Formula  Symmetry  System  Method  Remark  Result
V4SiC2S  P-6m2  -  r²SCAN  -  Fermi-level DOS projected onto V 3d orbitals (per eV per V atom) 0.95; Fermi-level DOS projected onto Si 3p orbitals (per eV per Si atom) 0.23; Fermi-level DOS projected onto C 2p orbitals (per eV per C atom) 0.068; Fermi-level DOS projected onto S 3p orbitals (per eV per S atom) 0.12
double perovskite Ba2CdWO6  Fm-3m  Li substituting for Cd, 1 in 4  r²SCAN  doubtful  total magnetization of the cell 1 μ_B
HfNaRbF6  P-31c  -  HSE  -  calculated Eg^dir 9.24 eV; calculated Eg^SOC 9.23 eV; calculated lowest direct bandgap including spin-orbit interaction 9.23 eV
Pb2InPaS6  P21/c  -  GGA-PBEsol  -  density 6.56 g/cm³; energy relative to competing phases 42 meV atom⁻¹
CoWZrSi2  I-4m2  +3% (001) biaxial strain, out-of-plane dimension fixed  PBEsol+DMFT  -  long-time d-shell moment in the paramagnet (maximum over sites) 0.564 μ_B; largest instantaneous d-shell moment m_inst 1.507 μ_B; quasiparticle mass enhancement factor m*/mb 1.452
Pm-3m KMgF3 (100) with a Pm-3m SrZrO3 (100) overlayer  -  -  r2SCAN+rVV10 with HSE06 band edges  -  VBO (SrZrO3 relative to KMgF3) 3.77 eV; CBO (SrZrO3 relative to KMgF3) -1.18 eV
PaRuSiP7  P-3  -  HSE  -  calculated Eg^dir 1.04 eV
β-NaFeO2-type SnMgN2  -  cobalt-for-tin substitution  r2SCAN with HSE06 band edges  -  ZPL for capture of a valence-band hole (initial charge state -1) 1.78 eV; dFC (hole capture, initial charge state -1) 0.32 eV; avg. phonon energy (h⁺ capture at q = -1) 71 meV; lower bound on the electron–phonon coupling strength (Huang–Rhys S) for hole capture at defect charge -1 4.5; photoluminescence peak energy for radiative recombination of a valence-band hole with the defect in charge state -1 1.46 eV